Calculated properties

1. Y2BC2H (#62): r2SCAN magnetic moment per formula unit 0.00 μB
2. RbClO3 (#160): r2SCAN+rVV10 net moment 0.00 μB/formula unit
3. CoIrAl2O8 (#71): HSE06 (remark: doubtful) magnetic moment per formula unit 0.00 μB
4. Ba8Zr3TiSe4S12 (#65): vdW-DF3-opt2 total spin moment 0.00 μB per formula unit
5. CoNiMn2 (#123): r2SCAN total spin moment 9.03 μB per formula unit
6. FeCr3N2 (#129): r2SCAN (remark: the magnetic order is undecided) magnetic moment 0.00 μB per formula unit
7. Li2BaGa2 (#139): r2SCAN+rVV10 total magnetic moment 0.00 μB per formula unit
8. BaSr3Ti4O12 (#123): r2SCAN+rVV10 magnetic moment 0.00 μB per formula unit
9. zinc blende GaBi: r2SCAN+rVV10 total magnetic moment 0.00 μB/formula unit
10. Sn2Sb2PoTe4 (#164): optB86b-vdW total magnetic moment per formula unit 0.00 μB
11. CsI3 (#166): PBE total spin moment 0.00 μB per formula unit
12. Ni8CoSn4Te8 (#194): r2SCAN (remark: the magnetic order is undecided) total magnetic moment 2.45 μB per formula unit
13. Eu2HgAl (#225): PBE (remark: another spin order may be lower) magnetic moment 13.88 μB/formula unit
14. SrCuInS3 (#63): r2SCAN+rVV10 net magnetic moment 0.00 μB per formula unit
15. PbSiO3 (#221): r2SCAN net magnetic moment 0.00 μB/formula unit
16. Ca3Co2O6 (#167): HSE06 (remark: another spin order may be lower) magnetic moment 4.00 μB per formula unit
17. AgCr3O2F6 (#14): PBE+U (remark: another spin order may be lower) net magnetisation per formula unit 3.0 Bohr magnetons
18. Cd3Fe(SO4)4 (#6): r2SCAN (remark: the magnetic order is undecided) total magnetic moment 4.00 μB/formula unit
19. CuAlO2 (#119): PBE total spin moment 0.00 μB per formula unit
20. B2 RuSi: r2SCAN net magnetisation per formula unit 0.00 Bohr magnetons
21. YCoSi (#129): LDA (VWN) magnetic moment 0.00 μB/formula unit
22. GdSc2ZnN (P4/mmm): PBEsol+SOC (remark: another spin order may be lower) net magnetisation per formula unit 7.38 Bohr magnetons
23. CoScAlO4 (R3m): r2SCAN+U net moment per formula unit 0.00 μB
24. Cu2MnCl4 (#82): LDA+U (remark: other calculations of this phase find no net moment) total spin moment per formula unit 5.00 μB